InMg₃Rh₃ (R3̄m) by DFT-r2SCAN => resistivity from phonons at 300 K (in the basal plane) 9.718 μΩ cm, resistivity from phonons at 300 K (along c) 11.24 μΩ cm, electron-phonon coupling constant λ 0.157, electrons' mean free path at 300 K 19.52 nm
TaNbSi3C5 (P3m1), at 3 GPa by DFT-r2SCAN => resistivity from phonons at 300 K (in the basal plane) 123.5 μΩ cm, resistivity from phonons at 300 K (along c) 625.0 μΩ cm, electron-phonon coupling constant λ 1.478, electrons' mean free path at 300 K 1.825 nm
Ag₂GeLaSn (I4mm) by DFT-r2SCAN => resistivity from phonons at 300 K (in the basal plane) 18.77 μΩ cm, resistivity from phonons at 300 K (along c) 25.20 μΩ cm, electron-phonon coupling constant λ 0.298, electrons' mean free path at 300 K 12.96 nm